Simulation summary

Task: estimate the r2SCAN with HSE06 band edges result for Ir2Si on c-BN(001) (remark: this method failed its lab check).
Answer: electron barrier 3.29 eV and hole barrier 2.49 eV

Task: estimate the r2SCAN with HSE06 band edges result for 6H-SiC(0001̄) with a NbSn₂ overlayer (remark: this method failed its lab check).
Answer: electron barrier 1.94 eV and hole barrier 0.97 eV